DFT-r2SCAN run on La2RuIn [Cmcm] finished: closest Ru–In contact distance = 2.77 Å, closest La–Ru contact distance = 2.78 Å
r2SCAN+rVV10 run on hafnium(0001)/Ba2NF(10-14) finished: closest atomic contact across the interface = 2.00 Å, interface dipole (ID) = 3.53 eV
r2SCAN+rVV10 run on monoclinic InAs2Se6 [C2/c] finished: single-crystal elastic constant C11 = 52.3 GPa, single-crystal elastic constant C12 = 20.6 GPa, single-crystal elastic constant C13 = 13.3 GPa, single-crystal elastic constant C22 = 24.6 GPa, single-crystal elastic constant C23 = 5.3 GPa, single-crystal elastic constant C33 = 23.7 GPa
DFT-r2SCAN run on tetragonal MnCu4Au5 [P4/mmm] finished: formation energy = -0.1 eV atom⁻¹